Calculated properties

HfPd$_{8}$Sb$_{2}$ (Immm) was studied in r²SCAN, where its energy above hull (E$_{hull}$) equals 33 meV/atom, its crystal binding energy relative to isolated atoms equals 4.60 eV/atom, its total density of states (TDOS) at E$_{F}$ equals 0.34 per eV per atom, its bare Sommerfeld coefficient equals 8.8 mJ/(mol K²), its ρ equals 11.35 g cm⁻³ and its heat of formation with spin-orbit effects included equals -0.568 eV/atom. Within r²SCAN, Ta$_{2}$MoIr (Fm-3m) is found to have an energy above hull (E$_{hull}$) of 31 meV/atom, a crystal binding energy relative to isolated atoms of 7.61 eV/atom, a total density of states (TDOS) at E$_{F}$ of 0.69 per eV per atom, a bare Sommerfeld coefficient of 6.52 mJ/(mol K²), a ρ of 16.6 g cm⁻³ and a heat of formation with spin-orbit effects included of -0.465 eV/atom. ordered Mg$_{0.2}$Zn$_{0.8}$Pt (P4/mmm) was studied in r²SCAN, where its energy above hull (E$_{hull}$) equals 6 meV/atom, its crystal binding energy relative to isolated atoms equals 4.29 eV/atom, its total density of states (TDOS) at E$_{F}$ equals 0.20 per eV per atom, its bare Sommerfeld coefficient equals 0.96 mJ/(mol K²), its ρ equals 14.55 g cm⁻³ and its heat of formation with spin-orbit effects included equals -0.655 eV/atom. CaLa$_{2}$Co (R-3m) was studied in r²SCAN, where its energy above hull (E$_{hull}$) equals 92 meV/atom, its crystal binding energy relative to isolated atoms equals 3.62 eV/atom, its total density of states (TDOS) at E$_{F}$ equals 0.95 per eV per atom, its bare Sommerfeld coefficient equals 8.96 mJ/(mol K²) and its ρ equals 4.50 g cm⁻³. Sc$_{5}$P$_{4}$S (I4/m) was studied in r²SCAN, where its energy above hull (E$_{hull}$) equals 0.0 meV/atom, its crystal binding energy relative to isolated atoms equals 5.49 eV/atom, its total density of states (TDOS) at E$_{F}$ equals 0.19 per eV per atom, its bare Sommerfeld coefficient equals 4.5 mJ/(mol K²) and its ρ equals 3.40 g cm⁻³. Sr$_{4}$Pd$_{4}$Al (P4$_{2}$/n) was studied in r²SCAN, where its energy above hull (E$_{hull}$) equals 74 meV/atom, its crystal binding energy relative to isolated atoms equals 3.60 eV/atom, its total density of states (TDOS) at E$_{F}$ equals 0.51 per eV per atom, its bare Sommerfeld coefficient equals 10.80 mJ/(mol K²) and its ρ equals 5.47 g cm⁻³. Cu$_{2}$Ag$_{5}$ (C2/m) was studied in r²SCAN, where its energy above hull (E$_{hull}$) equals 64 meV/atom, its crystal binding energy relative to isolated atoms equals 3.10 eV/atom, its total density of states (TDOS) at E$_{F}$ equals 0.27 per eV per atom, its bare Sommerfeld coefficient equals 4.55 mJ/(mol K²) and its ρ equals 10.11 g cm⁻³. ordered Ta$_{0.5}$Nb$_{0.5}$Se$_{2}$ (P-6m2) was studied in r²SCAN+rVV10, where its energy above hull (E$_{hull}$) equals 2 meV/atom, its crystal binding energy relative to isolated atoms equals 5.29 eV/atom, its total density of states (TDOS) at E$_{F}$ equals 0.32 per eV per atom, its bare Sommerfeld coefficient equals 2.25 mJ/(mol K²), its ρ equals 7.25 g cm⁻³ and its heat of formation with spin-orbit effects included equals -0.970 eV/atom. La3Fe2O10 (C2/m) was studied in r²SCAN+U, where its energy above hull (E$_{hull}$) equals 134 meV/atom, its total density of states (TDOS) at E$_{F}$ equals 0.22 per eV per atom, its bare Sommerfeld coefficient equals 7.8 mJ/(mol K²) and its ρ equals 5.94 g cm⁻³. Within r²SCAN, Zr$_{3}$Ni$_{4}$ (R-3) is found to have an energy above hull (E$_{hull}$) of 32 meV/atom, a crystal binding energy relative to isolated atoms of 5.52 eV/atom, a total density of states (TDOS) at E$_{F}$ of 0.56 per eV per atom, a bare Sommerfeld coefficient of 9.17 mJ/(mol K²) and a ρ of 7.83 g cm⁻³. Within r²SCAN, La$_{7}$Pt$_{2}$Ag (P4/mbm) is found to have an energy above hull (E$_{hull}$) of 0.0 meV/atom, a crystal binding energy relative to isolated atoms of 4.79 eV/atom, a total density of states (TDOS) at E$_{F}$ of 1.05 per eV per atom, a bare Sommerfeld coefficient of 24.8 mJ/(mol K²), a ρ of 7.79 g cm⁻³ and a heat of formation with spin-orbit effects included of -0.608 eV/atom. Ba6Sb3O (Cmc21) was studied in r²SCAN+rVV10, where its energy above hull (E$_{hull}$) equals 118 meV/atom, its crystal binding energy relative to isolated atoms equals 3.95 eV/atom, its total density of states (TDOS) at E$_{F}$ equals 0.25 per eV per atom, its bare Sommerfeld coefficient equals 5.9 mJ/(mol K²), its ρ equals 4.58 g cm⁻³ and its heat of formation with spin-orbit effects included equals -1.491 eV/atom. CaScIn (Pnma) was studied in r²SCAN, where its energy above hull (E$_{hull}$) equals 49 meV/atom, its crystal binding energy relative to isolated atoms equals 3.26 eV/atom, its total density of states (TDOS) at E$_{F}$ equals 0.02 per eV per atom, its bare Sommerfeld coefficient equals 0.18 mJ/(mol K²) and its ρ equals 3.94 g cm⁻³. Within r²SCAN+rVV10, Hg$_{2}$RhV$_{2}$S$_{6}$ (C2/m) is found to have an energy above hull (E$_{hull}$) of 122 meV/atom, a crystal binding energy relative to isolated atoms of 3.91 eV/atom, a total density of states (TDOS) at E$_{F}$ of 0.33 per eV per atom, a bare Sommerfeld coefficient of 8.6 mJ/(mol K²), a ρ of 5.54 g cm⁻³ and a heat of formation with spin-orbit effects included of -0.661 eV/atom. Within r²SCAN, PdSbF$_{6}$ (Fm-3m) is found to have an energy above hull (E$_{hull}$) of 96 meV/atom, a crystal binding energy relative to isolated atoms of 3.51 eV/atom, a total density of states (TDOS) at E$_{F}$ of 0.14 per eV per atom, a bare Sommerfeld coefficient of 2.56 mJ/(mol K²), a ρ of 3.83 g cm⁻³ and a heat of formation with spin-orbit effects included of -2.011 eV/atom. Mn5Rh6Ga (Immm) was studied in r²SCAN, where its energy above hull (E$_{hull}$) equals 0.0 meV/atom, its crystal binding energy relative to isolated atoms equals 4.81 eV/atom, its total density of states (TDOS) at E$_{F}$ equals 0.47 per eV per atom, its bare Sommerfeld coefficient equals 13.3 mJ/(mol K²) and its ρ equals 9.58 g cm⁻³. Within r²SCAN, Ni2RuZnN (P4/mmm) is found to have an energy above hull (E$_{hull}$) of 60 meV/atom, a crystal binding energy relative to isolated atoms of 4.45 eV/atom, a total density of states (TDOS) at E$_{F}$ of 0.49 per eV per atom, a bare Sommerfeld coefficient of 5.80 mJ/(mol K²) and a ρ of 8.89 g cm⁻³. Ag$_{5}$SeO$_{6}$ (C2/m) was studied in r²SCAN, where its energy above hull (E$_{hull}$) equals 81 meV/atom, its crystal binding energy relative to isolated atoms equals 3.12 eV/atom, its total density of states (TDOS) at E$_{F}$ equals 0.26 per eV per atom, its bare Sommerfeld coefficient equals 7.4 mJ/(mol K²) and its ρ equals 7.61 g cm⁻³. Within r²SCAN, FeIrAl2 (I4/mmm) is found to have an energy above hull (E$_{hull}$) of 59 meV/atom, a crystal binding energy relative to isolated atoms of 5.37 eV/atom, a total density of states (TDOS) at E$_{F}$ of 0.25 per eV per atom, a bare Sommerfeld coefficient of 2.40 mJ/(mol K²), a ρ of 9.80 g cm⁻³ and a heat of formation with spin-orbit effects included of -0.610 eV/atom. La$_{2}$Zn$_{2}$Si$_{3}$ (Cmcm) was studied in r²SCAN, where its energy above hull (E$_{hull}$) equals 104 meV/atom, its crystal binding energy relative to isolated atoms equals 4.11 eV/atom, its total density of states (TDOS) at E$_{F}$ equals 0.35 per eV per atom, its bare Sommerfeld coefficient equals 5.74 mJ/(mol K²) and its ρ equals 5.68 g cm⁻³. Pd2AuGa8 (C2/m) was studied in r²SCAN, where its energy above hull (E$_{hull}$) equals 74 meV/atom, its crystal binding energy relative to isolated atoms equals 3.36 eV/atom, its total density of states (TDOS) at E$_{F}$ equals 0.18 per eV per atom, its bare Sommerfeld coefficient equals 4.6 mJ/(mol K²), its ρ equals 8.88 g cm⁻³ and its heat of formation with spin-orbit effects included equals -0.241 eV/atom. CaRuPF (P4/nmm) was studied in r²SCAN, where its energy above hull (E$_{hull}$) equals 0.0 meV/atom, its crystal binding energy relative to isolated atoms equals 5.40 eV/atom, its total density of states (TDOS) at E$_{F}$ equals 0.27 per eV per atom, its bare Sommerfeld coefficient equals 2.52 mJ/(mol K²) and its ρ equals 5.02 g cm⁻³. Within r²SCAN, MgRuBi (P4/nmm) is found to have an energy above hull (E$_{hull}$) of 80 meV/atom, a crystal binding energy relative to isolated atoms of 3.53 eV/atom, a total density of states (TDOS) at E$_{F}$ of 0.60 per eV per atom, a bare Sommerfeld coefficient of 4.26 mJ/(mol K²), a ρ of 8.90 g cm⁻³ and a heat of formation with spin-orbit effects included of -0.057 eV/atom. Within r²SCAN, HfZr$_{2}$Ru$_{5}$Si$_{2}$ (P4/mbm) is found to have an energy above hull (E$_{hull}$) of 0.0 meV/atom, a crystal binding energy relative to isolated atoms of 6.68 eV/atom, a total density of states (TDOS) at E$_{F}$ of 0.19 per eV per atom, a bare Sommerfeld coefficient of 4.5 mJ/(mol K²), a ρ of 9.76 g cm⁻³ and a heat of formation with spin-orbit effects included of -0.827 eV/atom. Ca3Ga5 (Cmcm) was studied in r²SCAN, where its energy above hull (E$_{hull}$) equals 0.0 meV/atom, its crystal binding energy relative to isolated atoms equals 3.14 eV/atom, its total density of states (TDOS) at E$_{F}$ equals 0.24 per eV per atom, its bare Sommerfeld coefficient equals 4.48 mJ/(mol K²) and its ρ equals 4.40 g cm⁻³. CuZnIrO4 (Imma) was studied in r²SCAN+U, where its energy above hull (E$_{hull}$) equals 77 meV/atom, its total density of states (TDOS) at E$_{F}$ equals 0.09 per eV per atom, its bare Sommerfeld coefficient equals 1.54 mJ/(mol K²), its ρ equals 8.23 g cm⁻³ and its heat of formation with spin-orbit effects included equals -1.114 eV/atom. Within r²SCAN, CoRuSi (P4/nmm) is found to have an energy above hull (E$_{hull}$) of 115 meV/atom, a crystal binding energy relative to isolated atoms of 5.56 eV/atom, a total density of states (TDOS) at E$_{F}$ of 0.69 per eV per atom, a bare Sommerfeld coefficient of 4.92 mJ/(mol K²) and a ρ of 8.53 g cm⁻³. CoTh$_{2}$Br$_{2}$ (C2/m) was studied in r²SCAN+rVV10, where its energy above hull (E$_{hull}$) equals 0.0 meV/atom, its crystal binding energy relative to isolated atoms equals 5.26 eV/atom, its total density of states (TDOS) at E$_{F}$ equals 0.48 per eV per atom, its bare Sommerfeld coefficient equals 5.70 mJ/(mol K²), its ρ equals 7.95 g cm⁻³ and its heat of formation with spin-orbit effects included equals -1.127 eV/atom. Within r²SCAN, Ba3Pt4Zn4 (I-43m) is found to have an energy above hull (E$_{hull}$) of 36 meV/atom, a crystal binding energy relative to isolated atoms of 3.86 eV/atom, a total density of states (TDOS) at E$_{F}$ of 0.29 per eV per atom, a bare Sommerfeld coefficient of 7.5 mJ/(mol K²), a ρ of 9.59 g cm⁻³ and a heat of formation with spin-orbit effects included of -0.657 eV/atom. Within r²SCAN, ordered SrMg$_{0.5}$Zn$_{0.5}$Cu$_{3}$ (C2/m) is found to have an energy above hull (E$_{hull}$) of 85 meV/atom, a crystal binding energy relative to isolated atoms of 3.05 eV/atom, a total density of states (TDOS) at E$_{F}$ of 0.42 per eV per atom, a bare Sommerfeld coefficient of 4.95 mJ/(mol K²) and a ρ of 5.42 g cm⁻³. Within r²SCAN, Sr$_{6}$Pd$_{5}$ (Immm) is found to have an energy above hull (E$_{hull}$) of 64 meV/atom, a crystal binding energy relative to isolated atoms of 3.35 eV/atom, a total density of states (TDOS) at E$_{F}$ of 0.30 per eV per atom, a bare Sommerfeld coefficient of 7.8 mJ/(mol K²) and a ρ of 5.71 g cm⁻³. BaEuSi (Pnma) was studied in r²SCAN, where its energy above hull (E$_{hull}$) equals 0.0 meV/atom, its crystal binding energy relative to isolated atoms equals 3.47 eV/atom, its total density of states (TDOS) at E$_{F}$ equals 0.09 per eV per atom, its bare Sommerfeld coefficient equals 0.66 mJ/(mol K²) and its ρ equals 5.16 g cm⁻³.